Simulation summary

RbNbF5 (space group C2/c, monoclinic) | r2SCAN | conventional cell volume (28 atoms): 516.3 Å³
TaCo4P2 (space group P42/mnm) | r2SCAN | conventional cell volume: 160.6 Å³ | number of atoms in the cell: 14
trigonal Te | PBE | conventional cell volume (3 atoms): 105.1 Å³ | volume per atom: 35.05 Å³
Ti3Au (space group P4/mmm, tetragonal) | PBEsol | conventional cell volume (Z = 1): 65.75 Å³
YAl3S6 (space group P2) | r2SCAN+rVV10 | conventional cell volume: 1762 Å³ | number of atoms in the cell: 80
Sc3Ga (space group P63/mmc) | PBEsol | conventional cell volume (8 atoms): 161.9 Å³
PtCuAu2 (space group R3m, rhombohedral) | r2SCAN | conventional cell volume (hexagonal axes): 187.0 Å³ | number of atoms in the cell: 12
Sr4Mg4Ga3Sn (space group Pm, monoclinic) | PET-OMat-S (machine-learned potential) | conventional cell volume: 341.7 Å³ | number of formula units Z: 1